| formula | symmetry | system | theory | electron mobility parallel to the electric field (Monte Carlo) [cm² V⁻¹ s⁻¹] |
|---|---|---|---|---|
| AsGaS3Zn3 | Pmm2, No. 25 | bands: hse06, direction: fastest, kelvin: 300, field: 100, length: 50 | ensemble Monte Carlo (on r2SCAN's valleys corrected by HSE06) | 700 |